Computed values

compound  symmetry  case  functional  calculated band gap [eV]
alpha-quartz-type GaAsO4  P3121  -  revTPSS  3.50
CsScH2P2O8  P2_1/c  uniaxially strained by +1.5% along [100]  HSEsol+SOC  7.04
CuMn3Cl8 (copper manganese chloride)  C2/m  -  r²SCAN+U+rVV10  0.37
CsNaCdSe2 (cesium sodium cadmium selenide)  I-4m2  -  HSE06  2.24
rock-salt CoO  Fm-3m  -  HSEsol  3.39
Ga3BP3Bi  Amm2  -  HSE12s+SOC  0.65
CsZn4P2As  P4/mmm  -  MVS  1.06
BaAgC2 (barium silver carbide)  P4/mmm  -  HSE06  0.00